PET-OMAD-S (machine-learned potential) gives antiperovskite Sc3InC (space group Pm-3m) a softest optical mode frequency at q = 0 (negative if unstable) of 138.0 1/cm, an orientation-averaged linear thermal expansion coefficient α_L(300 K) of 7.667 ppm/°C, an overall Grueneisen parameter (T = 300 K) of 1.152, a constant-pressure heat capacity (Cp) at room temperature of 109.90 J/(mol K) and a S_298.15 of 133.00 J/(mol K).

GGA-PBEsol predicts that CaAl2Si2-type BaCd2As2 (space group P-3m1) has a softest optical mode frequency at q = 0 (negative if unstable) of 54.87 1/cm, an orientation-averaged linear thermal expansion coefficient α_L(300 K) of 14.30 ppm/°C, a linear thermal expansivity normal to the c-axis at room temperature of 12.05 ppm/°C, a c-axis coefficient of thermal expansion (CTE) at room temperature of 18.80 ppm/°C, an overall Grueneisen parameter (T = 300 K) of 1.463 and a constant-pressure heat capacity (Cp) at room temperature of 123.55 J/(mol K).

PET-OMAD-S (machine-learned potential) predicts that half-Heusler LuNiSb (space group F-43m) has a softest optical mode frequency at q = 0 (negative if unstable) of 155.9 1/cm, an orientation-averaged linear thermal expansion coefficient α_L(300 K) of 11.26 ppm/°C, an overall Grueneisen parameter (T = 300 K) of 1.743, a constant-pressure heat capacity (Cp) at room temperature of 73.17 J/(mol K) and a S_298.15 of 112.35 J/(mol K).

Experimentally, Mg2Sn (Fm-3m) at ambient pressure has a linear thermal expansion coefficient of 16 10⁻⁶/K (300 K), a Grüneisen parameter of 1.27 (high-temperature value, thermal expansion), a heat capacity of 72.5 J/(mol K) (300 K) and a standard entropy of 101.5 J/(mol K) (298 K). GGA-PBEsol predicts that antifluorite Mg2Sn (space group Fm-3m) (at 1.5 GPa) has a softest optical mode frequency at q = 0 (negative if unstable) of 202.1 1/cm, an orientation-averaged linear thermal expansion coefficient α_L(300 K) of 13.91 ppm/°C, an overall Grueneisen parameter (T = 300 K) of 1.333, a constant-pressure heat capacity (Cp) at room temperature of 71.67 J/(mol K) and a S_298.15 of 99.99 J/(mol K).

GGA-PBEsol predicts that ordered Nb0.5Ta0.5W (space group P4/mmm) has a softest optical mode frequency at q = 0 (negative if unstable) of 143.9 1/cm, an orientation-averaged linear thermal expansion coefficient α_L(300 K) of 5.325 ppm/°C, an overall Grueneisen parameter (T = 300 K) of 1.709, a constant-pressure heat capacity (Cp) at room temperature of 48.50 J/(mol K) and a S_298.15 of 66.14 J/(mol K).

GGA-PBEsol predicts that MgCu2-type BaPt2 has a softest optical mode frequency at q = 0 (negative if unstable) of 87.70 1/cm, an orientation-averaged linear thermal expansion coefficient α_L(300 K) of 11.23 ppm/°C, an overall Grueneisen parameter (T = 300 K) of 2.101, a constant-pressure heat capacity (Cp) at room temperature of 75.87 J/(mol K) and a S_298.15 of 133.47 J/(mol K).

In experiments on Al2Cu (I4/mcm) at ambient pressure, the linear thermal expansion coefficient is 16.1 10⁻⁶/K and the heat capacity is 73.56 J/(mol K) (290 to 373 K, mean over 17-100 C). GGA-PBEsol gives C16 Al2Cu (P = 6 GPa) a softest optical mode frequency at q = 0 (negative if unstable) of 154.0 1/cm, an orientation-averaged linear thermal expansion coefficient α_L(300 K) of 11.69 ppm/°C, a linear thermal expansivity normal to the c-axis at room temperature of 9.438 ppm/°C, a c-axis coefficient of thermal expansion (CTE) at room temperature of 16.19 ppm/°C, an overall Grueneisen parameter (T = 300 K) of 1.726 and a constant-pressure heat capacity (Cp) at room temperature of 69.27 J/(mol K).

GGA-PBEsol gives LiIrIn2 (space group Fm-3m) a softest optical mode frequency at q = 0 (negative if unstable) of 127.8 1/cm, an orientation-averaged linear thermal expansion coefficient α_L(300 K) of 13.38 ppm/°C, an overall Grueneisen parameter (T = 300 K) of 2.040, a constant-pressure heat capacity (Cp) at room temperature of 96.48 J/(mol K) and a S_298.15 of 145.56 J/(mol K).